Crystal; Space group; Case; Functional; Electronic heat capacity coefficient γ [mJ/(mol K²)]; experimental value
W4Rh; I4/m; at the lattice parameters of W4Ag; PBEsol+DMFT; 13.125; -
VSnS4(110) slab; Imma; d_slab = 9.8 Å; PBEsol+DMFT; 28.932; -
Ti3Nb; Amm2; -; PBEsol+DMFT; 21.576; Ti0.75Nb0.25 (alloy): Sommerfeld coefficient = 8.4 mJ/(mol K²) (low-temperature specific heat)
Hf3Ti3CoSeS; P-6; +0.8% biaxial strain in the (0001) plane; PBEsol+DMFT; 15.039; -